DFT results

In2Bi (Cmcm) | r2SCAN+rVV10 | bare intraband plasma frequency ħω_p 7.09 eV | lowest bare plasma energy over all polarisations 6.67 eV | ħω of the lowest plasmon 12.16 eV | plasmonic quality factor −ε1/ε2 at 633 nm 0.64 | solar energy absorption of an opaque layer 21 % | visible light transmission (VLT) through a 10 nm film 13 %
Ca4PbS5 (C2/m) | r2SCAN meta-GGA | Pb 6s PDOS per atom integrated over occupied states 2.0 | Pb 6s-band center vs. VBM (occupied states) -6.35 eV | Pb 6p PDOS per atom integrated over occupied states 1.6 | S 3p PDOS per atom integrated over occupied states 5.3 | S 3p-band center vs. VBM (occupied states) -1.80 eV
Al2GeCl8 (C2/m) | r2SCAN+rVV10 | highest phonon frequency ω_max 577 1/cm | highest LO phonon frequency at Γ 575 1/cm
TlBiPa2O8 (I-4) | r2SCAN shifted to the HSE06 gap | long-wavelength index of refraction 2.38 | high-frequency dielectric constant 5.65 | index of refraction at 589 nm 2.48 | Δn (long-wavelength limit) 0.035 | Δn at 589 nm 0.044 | direct absorption onset at α = 1 μm⁻¹ 3.56 eV
InGaN2 (P-4m2), at 15 GPa | GFN1-xTB (tight binding) | V/N 13 A^3/atom
C2H3O7PU (P21/c) | r2SCAN+rVV10 | modulus of elasticity in shear 22.5 GPa | Young's modulus 56.0 GPa | Poisson's ratio (μ) 0.24 | density 4.20 g/cm^3 | bulk modulus of elasticity 25.6 GPa | universal anisotropy 3.1
α-mercurous molybdate (C2/c), electrons in the conduction band | r2SCAN + spin-orbit coupling | max. power factor/τ (T = 300 K) 15 ×10¹⁰ W/(m K² s) | max. power factor/τ (T = 600 K) 39 ×10¹⁰ W/(m K² s) | max. power factor/τ (T = 900 K) 61 ×10¹⁰ W/(m K² s)
HfNbCGe (P-3m1), +2.4% biaxial strain in the (11-20) plane | PET-OMat-S (machine-learned potential) | E_strained − E_unstrained 17.96 meV per atom | avg. in-plane stress (+ = tension) 7.380 GPa
film of tetragonal ZnSiAs2(100) on tetragonal InGaP2(001) [zincblende (100)], fit 4 | r2SCAN+rVV10 | shortest interfacial contact distance 2.33 Å | interface dipole Δ -0.36 eV
Sc2TcCo (Fm-3m) | r2SCAN+rVV10 | V/N 16 A^3/atom
LiRh(IO3)4 (P-1) | r2SCAN+rVV10 | lithium electric field gradient (Vzz) 0.075 ×10²¹ V/m² | asymmetry parameter η of the Li EFG tensor 0.53 | unsigned quadrupole coupling constant (QCC) of Li 0.073 MHz | highest ν_NQR(Li) 0.038 MHz | rhodium electric field gradient (Vzz) -2.11 ×10²¹ V/m² | asymmetry parameter η of the Rh EFG tensor 0.51
WPtCd (P4/nmm), +3% (001) biaxial strain | WC | mean density of states in a window of roughly ±0.2 eV centred on EF 0.562 states/eV per atom